## Sc3Au4Al7 [C2/m]
r²SCAN results
mean Bader charge (Sc): 1.58 e
mean Bader charge (Au): -3.27 e
mean Bader charge (Al): 1.19 e

## TmSeO3Cl [Pnma]
r²SCAN results
mean Bader charge (Tm): 2.26 e
mean Bader charge (Se): 2.15 e
mean Bader charge (Cl): -0.77 e
mean Bader charge (O): -1.22 e

## VSnNaO5 [C2/c]
r²SCAN results
mean Bader charge (Na): 0.90 e
mean Bader charge (Sn): 2.63 e
mean Bader charge (V): 2.29 e
mean Bader charge (O): -1.17 e

## YPO [Pnma]
r²SCAN results
mean Bader charge (Y): 2.03 e
mean Bader charge (P): -0.57 e
mean Bader charge (O): -1.46 e

## WCr4Ir [F-43m]
r²SCAN results
mean Bader charge (W): 0.24 e
mean Bader charge (Cr): 0.27 e
mean Bader charge (Ir): -1.32 e

## CuCaF6 [R-3m]
r²SCAN results
mean Bader charge (Ca): 1.76 e
mean Bader charge (Cu): 1.81 e
mean Bader charge (F): -0.60 e

## PaCdTlBr6 [P-31c]
r2SCAN+rVV10 results
mean Bader charge (Tl): 0.69 e
mean Bader charge (Cd): 0.79 e
mean Bader charge (Pa): 2.25 e
mean Bader charge (Br): -0.62 e

## La6C3F2 [C2/m]
r²SCAN results
mean Bader charge (La): 1.33 e
mean Bader charge (C): -2.04 e
mean Bader charge (F): -0.91 e

## Bi5Sn4Ba2 [C2/m]
r2SCAN+rVV10 results
mean Bader charge (Ba): 1.28 e
mean Bader charge (Sn): -0.24 e
mean Bader charge (Bi): -0.32 e

## NaNi4(CO3)3(OH)3·3H2O [P63]
r2SCAN+U+rVV10 results
mean Bader charge (Na): 0.89 e
mean Bader charge (Ni): 1.38 e
mean Bader charge (H): 0.61 e
mean Bader charge (C): 2.36 e
mean Bader charge (O): -1.27 e

## Zn4MgSr2Ge3 [P-4m2]
r²SCAN results
mean Bader charge (Sr): 1.36 e
mean Bader charge (Mg): 1.43 e
mean Bader charge (Zn): -0.29 e
mean Bader charge (Ge): -1.00 e

## InAuPt4 [P2_1/m]
r²SCAN results
mean Bader charge (Pt): -0.24 e
mean Bader charge (Au): -0.15 e
mean Bader charge (In): 1.12 e

## BaCa2Ag3 [P4/mmm]
r²SCAN results
mean Bader charge (Ba): 1.08 e
mean Bader charge (Ca): 1.34 e
mean Bader charge (Ag): -1.25 e

## AgCu5Sc6 [Cmmm]
r²SCAN results
mean Bader charge (Sc): 1.50 e
mean Bader charge (Cu): -1.49 e
mean Bader charge (Ag): -1.56 e

## TbP5O14 [P2_1/c]
r²SCAN results
mean Bader charge (Tb): 2.43 e
mean Bader charge (P): 3.89 e
mean Bader charge (O): -1.56 e

## Bi8AgBa4 [Pmm2]
r2SCAN+rVV10 results
mean Bader charge (Ba): 1.23 e
mean Bader charge (Ag): -0.30 e
mean Bader charge (Bi): -0.58 e

## Cu4PdTi [F-43m]
r²SCAN results
mean Bader charge (Ti): 1.51 e
mean Bader charge (Pd): -0.64 e
mean Bader charge (Cu): -0.22 e

## C13H13CuKN2O3S [P-1]
r2SCAN+rVV10 results
mean Bader charge (S): 0.21 e

## ZnLiF4 [P2_1/c]
r²SCAN results
mean Bader charge (Li): 0.92 e
mean Bader charge (Zn): 1.74 e
mean Bader charge (F): -0.67 e

## Sn2Ru2La2N [C2/m]
r²SCAN results
mean Bader charge (La): 1.51 e
mean Bader charge (Ru): -0.41 e
mean Bader charge (Sn): -0.45 e
mean Bader charge (N): -1.28 e

## Ca4Mg4Fe3H22 [P-43m]
r²SCAN results
mean Bader charge (Ca): 1.50 e
mean Bader charge (Mg): 1.68 e
mean Bader charge (Fe): 0.23 e
mean Bader charge (H): -0.61 e

## SrPb(OH)2Br2 [Cm]
r²SCAN results
mean Bader charge (Sr): 1.63 e
mean Bader charge (Pb): 1.34 e
mean Bader charge (O): -1.29 e
mean Bader charge (H): 0.57 e
mean Bader charge (Br): -0.77 e

## FrAs2S4 [P-1]
r2SCAN+rVV10 results
mean Bader charge (Fr): 0.83 e
mean Bader charge (As): 0.88 e
mean Bader charge (S): -0.65 e

## Ti3CuLa2O10 [I-4m2]
r2SCAN+U results
mean Bader charge (La): 2.17 e
mean Bader charge (Cu): 1.25 e
mean Bader charge (Ti): 2.37 e
mean Bader charge (O): -1.27 e